Calculated properties

According to r2SCAN meta-GGA, Ag6O7Si2 (P2/c) (uniaxially strained by +1.5% along [010]) has a maximum distance from Ag to its first-shell neighbors of 2.518 Å and an average strain perpendicular to the loading direction of -0.408 %.